## Al1 Fe3 Ga1 in R-3m, rhombohedral
r²SCAN results
largest atom-resolved magnetic moment: 2.38 μ_B
μ_0M_s: 1.10 T
Fermi-level spin polarization magnitude: 22 %
lowest energy among non-FM spin configurations, referenced to FM: 8 meV per magnetic atom